DFT results

Formula, Symmetry, Case, measured, Theory, Remark, Result
Ba2NiSb2, C2/m, -, -, r²SCAN+rVV10, -, ε′(633 nm) 3.4; imaginary part of the dielectric constant at a wavelength of 633 nm 9.6
BeHgZn3S5, R3m, -, -, HSE06 hybrid DFT, -, cell volume per atom 19.9 Å3/atom
CrTa2O5N, P1, -, -, HSE06 hybrid DFT, -, calculated band gap Eg 3.14 eV
La3In2Al2, C2/m, -, -, r2SCAN meta-GGA, -, ⟨V_Bader⟩(La) 27.2 Å^3; ⟨V_Bader⟩(In) 37.8 Å^3; ⟨V_Bader⟩(Al) 25.5 Å^3
MgZn(SO4)2, P21/c, electrons, -, r²SCAN + spin-orbit coupling, -, Seebeck coefficient at 300 K and a carrier concentration of 1e+18 cm⁻³ -418 uV/K; Seebeck coefficient at 300 K and a carrier concentration of 1e+19 cm⁻³ -226 uV/K; Seebeck coefficient at 300 K and a carrier concentration of 1e+20 cm⁻³ -76 uV/K
baddeleyite (zirconia), -, Ta atom occupying a Zr lattice site paired with a La atom occupying a Zr lattice site (TaZr–LaZr), -, PBE0, the host may rearrange around La_Zr–Ta_Zr(+2); the host may rearrange around La_Zr(+1), "E_bind ((La_Zr–Ta_Zr)^•• from La_Zr^• + Ta_Zr^•, positive if bound) 0.08 eV"
Fe4Co4PtNi, Amm2, at 15 GPa, -, r2SCAN meta-GGA, -, density of states within about 0.2 eV of the Fermi energy 0.679 states/eV per atom; degree of spin polarisation around EF -67.13 %; largest local spin magnetic moment μ_spin 2.883 μB
Pd2AuCu3(110) slab, P4/mmm, 4.3 Å film, -, HSE12s, -, calculated band gap Eg 0.00 eV
HfTaMn, Imma, -, -, r2SCAN meta-GGA, -, intensity reflection coefficient at 450 nm 58 %; intensity reflection coefficient at 550 nm 59 %; intensity reflection coefficient at 633 nm 59 %; intensity reflection coefficient at 650 nm 59 %
zinc-blende ZnS, F-43m, -, "zone-centre LO phonon = 352 cm⁻¹ (cubic, 300 K)", r2SCAN meta-GGA, -, centre of the most intense infrared absorption band 273 1/cm; IIR of the strongest band 537 km/mol; total integrated IR intensity 537 km/mol; highest longitudinal-optic (LO) polar mode frequency 342 1/cm
La2GaSb, Cmcm, -, -, r²SCAN+rVV10, -, magnitude of CQ(Sb) 4.74 MHz; highest-frequency Sb NQR line 1.35 MHz
"LaYO3/Ba0.5Sr0.5ZrO3, (001) orientation, at the in-plane lattice constant of Ba0.5Sr0.5ZrO3", -, -, -, a dielectric-dependent hybrid + spin-orbit coupling, this method failed a lab check: barrier for electrons, ΔEc (Ba0.5Sr0.5ZrO3 relative to LaYO3) -1.692 eV